Simulation summary

crystal, symmetry, functional, result
cubic perovskite BaSiO3, Pm-3m, AFQMC, unit cell volume (Z = 1) 54.18 Å³
GaIn5N6, P-6m2, PBEsol, cell volume V 170.6 Å³; number of atoms in the cell 12
NiRhO4, P2/m, r²SCAN+U, unit cell volume (6 atoms) 58.56 Å³; volume per atom 9.760 Å³
NbTaCN, "P3m1, #156", PBEsol, volume of the unit cell 42.72 Å³; number of atoms in the cell 4